DFT results

[a thermal average over PBEsol's bands (fitted to HSE06's, with spin-orbit coupling)] NaScS2 [P63/mmc], carriers: holes: valence-band conductivity effective mass based on HSE06 bands = 0.744 m_0